Calculated properties

Ho3AsSeS (P3m1) was studied in r²SCAN+rVV10, where its C* equals 31, its CIELAB lightness equals 48, its CIELAB a* equals 30, its b* component in CIE L*a*b* color space equals -4 and its smallest eigenvalue of the plasma frequency tensor equals 4.07 eV.